{"formula": "Na2PdSe2", "sg": "Cmc21", "xc": "DFT-HSE06", "calculated min. direct gap [eV]": 2.10, "calculated band-gap energy (incl. SOC) [eV]": 1.54}